{"formula": "As₂Se₃", "sg": "Pnma", "case": "(2 0 1) face, top layer Se, then As₃Se₃", "xc": "r²SCAN+rVV10", "surface energy [J/m²]": 0.2}
{"formula": "Na₂BaSiS₄", "sg": "I-42m", "case": "(1 0 0) face", "xc": "r2SCAN meta-GGA", "surface energy [J/m²]": 0.4}
{"formula": "PbSnSTe", "sg": "Cm", "case": "(0 1 0) face, 6.4 Å film", "xc": "r2SCAN meta-GGA", "surface energy [J/m²]": 0.4}
{"formula": "Mn₃Sn₂Ge", "sg": "P6/mmm", "case": "(0001) face", "xc": "r2SCAN meta-GGA", "surface energy [J/m²]": 0.9}
{"formula": "NaCN phase III", "case": "(1 1 1) face, top layer C, then Na", "xc": "r2SCAN meta-GGA", "surface energy [J/m²]": 0.2}
{"formula": "MgZr3C2N2", "sg": "P-4m2", "case": "(100) surface", "xc": "r2SCAN meta-GGA", "surface energy [J/m²]": 1.4}
{"formula": "Au₃Ag₂", "sg": "I4/mmm", "case": "(1 1 0) face, 6.1 Å film", "xc": "EAM (force field)", "surface energy [J/m²]": 1.0}
{"formula": "BeZnPo₂", "sg": "I-42d", "case": "(1 1 0) face", "xc": "r²SCAN+rVV10", "surface energy [J/m²]": 0.4}